Calculations on Ga₄TeSe₃ [P6₃mc] with r2SCAN+rVV10 yield a phonon entropy at 50 K of 44.0 J/(mol K), a phonon entropy at 100 K of 113.6 J/(mol K), a phonon entropy at 200 K of 223.2 J/(mol K), a phonon entropy at 298 K of 296.0 J/(mol K), a phonon entropy at 600 K of 432.0 J/(mol K) and a phonon entropy at 1000 K of 532.8 J/(mol K). With r2SCAN+U, we obtain for BaVP₂O₈ [C2/m] a phonon entropy at 50 K of 18 J/(mol K), a phonon entropy at 100 K of 59 J/(mol K), a phonon entropy at 200 K of 140 J/(mol K), a phonon entropy at 298 K of 211 J/(mol K), a phonon entropy at 600 K of 373 J/(mol K) and a phonon entropy at 1000 K of 512 J/(mol K). Calculations on iron monoboride (FeB) [Cmcm] with r²SCAN yield a phonon entropy at 50 K of 0.6 J/(mol K), a phonon entropy at 100 K of 4.6 J/(mol K), a phonon entropy at 200 K of 17.6 J/(mol K), a phonon entropy at 298 K of 30.0 J/(mol K), a phonon entropy at 600 K of 58.8 J/(mol K) and a phonon entropy at 1000 K of 82.8 J/(mol K). In the lab, FeB (Pnma) shows a standard entropy of 27.7 J/(mol K) (298 K). Calculations on CsKCl₂O₈ [R3̄m] with r²SCAN yield a phonon entropy at 50 K of 70 J/(mol K), a phonon entropy at 100 K of 149 J/(mol K), a phonon entropy at 200 K of 253 J/(mol K), a phonon entropy at 298 K of 328 J/(mol K), a phonon entropy at 600 K of 492 J/(mol K) and a phonon entropy at 1000 K of 631 J/(mol K). With r²SCAN, we obtain for Cu3NbTe2S2 [Cmm2] a phonon entropy at 50 K of 36.0 J/(mol K), a phonon entropy at 100 K of 101.6 J/(mol K), a phonon entropy at 200 K of 206.4 J/(mol K), a phonon entropy at 298 K of 278.4 J/(mol K), a phonon entropy at 600 K of 412.8 J/(mol K) and a phonon entropy at 1000 K of 513.6 J/(mol K). With r²SCAN, we obtain for K₂MgSe₂O₆ [R3̄m] a phonon entropy at 50 K of 23 J/(mol K), a phonon entropy at 100 K of 81 J/(mol K), a phonon entropy at 200 K of 186 J/(mol K), a phonon entropy at 298 K of 266 J/(mol K), a phonon entropy at 600 K of 433 J/(mol K) and a phonon entropy at 1000 K of 566 J/(mol K). With r2SCAN+rVV10, we obtain for rock salt lead monotelluride (PbTe) a phonon entropy at 50 K of 28.2 J/(mol K), a phonon entropy at 100 K of 57.0 J/(mol K), a phonon entropy at 200 K of 89.8 J/(mol K), a phonon entropy at 298 K of 109.4 J/(mol K), a phonon entropy at 600 K of 144.2 J/(mol K) and a phonon entropy at 1000 K of 169.6 J/(mol K). In the lab, it shows a standard entropy of 110.5 J/(mol K) (298 K). Calculations on WMo3Te2Se6 [P3m1] with r2SCAN+rVV10 yield a phonon entropy at 50 K of 32 J/(mol K), a phonon entropy at 100 K of 114 J/(mol K), a phonon entropy at 200 K of 264 J/(mol K), a phonon entropy at 298 K of 371 J/(mol K), a phonon entropy at 600 K of 571 J/(mol K) and a phonon entropy at 1000 K of 722 J/(mol K). With r²SCAN, we obtain for Y2CSe [R-3m] a phonon entropy at 50 K of 7.6 J/(mol K), a phonon entropy at 100 K of 33.2 J/(mol K), a phonon entropy at 200 K of 80.4 J/(mol K), a phonon entropy at 298 K of 114.8 J/(mol K), a phonon entropy at 600 K of 180.8 J/(mol K) and a phonon entropy at 1000 K of 230.8 J/(mol K). With r²SCAN, we obtain for gadolinium orthoaluminate perovskite (GdAlO3) a phonon entropy at 50 K of 5.0 J/(mol K), a phonon entropy at 100 K of 19.0 J/(mol K), a phonon entropy at 200 K of 53.0 J/(mol K), a phonon entropy at 298 K of 85.5 J/(mol K), a phonon entropy at 600 K of 158.5 J/(mol K) and a phonon entropy at 1000 K of 219.0 J/(mol K). With r²SCAN, we obtain for D019 SnNi₃ a phonon entropy at 50 K of 8.4 J/(mol K), a phonon entropy at 100 K of 36.8 J/(mol K), a phonon entropy at 200 K of 89.2 J/(mol K), a phonon entropy at 298 K of 125.6 J/(mol K), a phonon entropy at 600 K of 192.8 J/(mol K) and a phonon entropy at 1000 K of 243.2 J/(mol K). Measurements on SnNi3 (β') find a standard entropy of 131.4 J/(mol K) (298 K). With r2SCAN+U, we obtain for V₂FeCuO₇ [C2] a phonon entropy at 50 K of 21 J/(mol K), a phonon entropy at 100 K of 68 J/(mol K), a phonon entropy at 200 K of 160 J/(mol K), a phonon entropy at 298 K of 235 J/(mol K), a phonon entropy at 600 K of 397 J/(mol K) and a phonon entropy at 1000 K of 530 J/(mol K). Calculations on Ru₃Sr₂O₈ [C2/m] with r²SCAN yield a phonon entropy at 50 K of 20 J/(mol K), a phonon entropy at 100 K of 68 J/(mol K), a phonon entropy at 200 K of 173 J/(mol K), a phonon entropy at 298 K of 264 J/(mol K), a phonon entropy at 600 K of 462 J/(mol K) and a phonon entropy at 1000 K of 620 J/(mol K). With r2SCAN+rVV10, we obtain for PbRbPS₄ [P2₁2₁2₁] a phonon entropy at 50 K of 49.0 J/(mol K), a phonon entropy at 100 K of 108.5 J/(mol K), a phonon entropy at 200 K of 193.9 J/(mol K), a phonon entropy at 298 K of 253.4 J/(mol K), a phonon entropy at 600 K of 367.5 J/(mol K) and a phonon entropy at 1000 K of 455.0 J/(mol K). With r²SCAN, we obtain for NiPt(CN)6 [Fm-3m] a phonon entropy at 50 K of 21 J/(mol K), a phonon entropy at 100 K of 67 J/(mol K), a phonon entropy at 200 K of 169 J/(mol K), a phonon entropy at 298 K of 256 J/(mol K), a phonon entropy at 600 K of 444 J/(mol K) and a phonon entropy at 1000 K of 598 J/(mol K). With r²SCAN, we obtain for Hf2NbC3 [P-3m1] a phonon entropy at 50 K of 6.0 J/(mol K), a phonon entropy at 100 K of 28.8 J/(mol K), a phonon entropy at 200 K of 75.0 J/(mol K), a phonon entropy at 298 K of 115.2 J/(mol K), a phonon entropy at 600 K of 204.0 J/(mol K) and a phonon entropy at 1000 K of 276.6 J/(mol K). With r2SCAN+rVV10, we obtain for SnBeAg₂Se₄ [I4̄] a phonon entropy at 50 K of 61.6 J/(mol K), a phonon entropy at 100 K of 135.2 J/(mol K), a phonon entropy at 200 K of 241.6 J/(mol K), a phonon entropy at 298 K of 312.8 J/(mol K), a phonon entropy at 600 K of 446.4 J/(mol K) and a phonon entropy at 1000 K of 547.2 J/(mol K). Calculations on silver(I) orthoborate (Ag3BO3) [R3̄c] with r²SCAN yield a phonon entropy at 50 K of 39.9 J/(mol K), a phonon entropy at 100 K of 89.6 J/(mol K), a phonon entropy at 200 K of 159.6 J/(mol K), a phonon entropy at 298 K of 208.6 J/(mol K), a phonon entropy at 600 K of 310.1 J/(mol K) and a phonon entropy at 1000 K of 392.7 J/(mol K). Calculations on Tb3WO6(BO3) [P63] with r²SCAN yield a phonon entropy at 50 K of 21 J/(mol K), a phonon entropy at 100 K of 73 J/(mol K), a phonon entropy at 200 K of 181 J/(mol K), a phonon entropy at 298 K of 272 J/(mol K), a phonon entropy at 600 K of 472 J/(mol K) and a phonon entropy at 1000 K of 638 J/(mol K). Calculations on KCO₂N₃ [P2₁/c] with r²SCAN yield a phonon entropy at 50 K of 21.7 J/(mol K), a phonon entropy at 100 K of 60.2 J/(mol K), a phonon entropy at 200 K of 116.9 J/(mol K), a phonon entropy at 298 K of 157.5 J/(mol K), a phonon entropy at 600 K of 246.4 J/(mol K) and a phonon entropy at 1000 K of 324.1 J/(mol K). With r²SCAN, we obtain for MnP-type palladium monosilicide (PdSi) a phonon entropy at 50 K of 4.4 J/(mol K), a phonon entropy at 100 K of 16.8 J/(mol K), a phonon entropy at 200 K of 40.4 J/(mol K), a phonon entropy at 298 K of 57.6 J/(mol K), a phonon entropy at 600 K of 90.8 J/(mol K) and a phonon entropy at 1000 K of 115.8 J/(mol K). With r²SCAN, we obtain for Al₂AsP [I4̄2d] a phonon entropy at 50 K of 6.0 J/(mol K), a phonon entropy at 100 K of 24.0 J/(mol K), a phonon entropy at 200 K of 62.4 J/(mol K), a phonon entropy at 298 K of 93.6 J/(mol K), a phonon entropy at 600 K of 157.6 J/(mol K) and a phonon entropy at 1000 K of 207.2 J/(mol K). With r²SCAN, we obtain for SrMg2Pd [Cmcm] a phonon entropy at 50 K of 20.0 J/(mol K), a phonon entropy at 100 K of 58.0 J/(mol K), a phonon entropy at 200 K of 114.4 J/(mol K), a phonon entropy at 298 K of 151.6 J/(mol K), a phonon entropy at 600 K of 219.6 J/(mol K) and a phonon entropy at 1000 K of 270.4 J/(mol K). With r²SCAN, we obtain for PtZnLa₂O₆ [P2₁/c] a phonon entropy at 50 K of 19 J/(mol K), a phonon entropy at 100 K of 65 J/(mol K), a phonon entropy at 200 K of 157 J/(mol K), a phonon entropy at 298 K of 232 J/(mol K), a phonon entropy at 600 K of 388 J/(mol K) and a phonon entropy at 1000 K of 511 J/(mol K).